Simulation summary

## GaTeBr (space group Cmc21, #36)
r2SCAN+rVV10 results
hole effective mass along the a axis: 0.42 m_e
hole effective mass along c: 0.89 m_e
hole effective mass along b: 2.8 m_e

## Au2FeCuO6 (space group C2/c, #15)
DFT (r2SCAN) results
average spin moment per Cu atom including induced moments: 1.63 Bohr magnetons
average spin moment per Fe atom including induced moments: 4.73 Bohr magnetons

## Al2HgLi8 (space group R-3m, #166)
DFT (r2SCAN) results
ε_2^inter(3 eV): 11
ε_2^inter(5 eV): 2.5

## garnet Al5Y3O12 (space group Ia-3d, #230), molybdenum diffusing interstitially, doubly positive, unpaired electrons: 2
DFT (r2SCAN) results
migration barrier in all three dimensions: 1.07 eV

## LiRbTeI6 (space group P312, #149)
r2SCAN+rVV10 shifted to the HSE06 gap results
calculated onset energy in excess of the band gap E_g: 0.01 eV
direct optical absorption onset E_onset at 10 μm⁻¹: 2.65 eV
absorption coefficient at 589 nm from direct transitions: 0.00 per μm
photovoltaic efficiency limit of a 0.5 μm film from direct optical transitions: 11.6 %

## antifluorite Li2O, valence-band holes
r2SCAN + spin-orbit coupling results
peak τ-scaled power factor σS²/τ at 300 K: 31 ×10¹⁰ W/(m K² s)
peak τ-scaled power factor σS²/τ at 600 K: 66 ×10¹⁰ W/(m K² s)
peak τ-scaled power factor σS²/τ at 900 K: 94 ×10¹⁰ W/(m K² s)

## GaZnTi6 (space group Pm-3, #200), biaxially strained by +1.5% in the (001) plane
SOGGA results
DOS near E_F (about ±0.2 eV): 0.842 states/eV per atom
strain energy E_s: 4.961 meV/atom
mean in-plane stress (negative in compression): 3.953 GPa

## Ba2TeBr2 (space group P-3m1, #164)
r2SCAN+rVV10 results
E_above_hull: 32 meV/atom
cohesive energy per atom: 4.33 eV/atom
density: 4.70 g/cm^3
ΔH_f (incl. SOC): -2.342 eV/atom

## Y2CoS2O14Te2(001) surface (space group P-1, #2), top layer half a layer of Co, then O
r2SCAN+U results
vertical relaxation of surface cobalt (negative towards the centre of the slab): -0.60 Å

## Er4I5 (space group C2/m, #12)
r2SCAN+rVV10 results
density: 7.24 g/cm^3

## C16H8F4N2S2 (space group P21/c)
r2SCAN+rVV10 results
electron m* (∥ a): 2.0 m_e
conduction-band effective mass along b: 9.4 m_e

## CuNaO2 (space group C2/m, #12)
DFT (r2SCAN) results
mean longitudinal optical phonon energy: 55 meV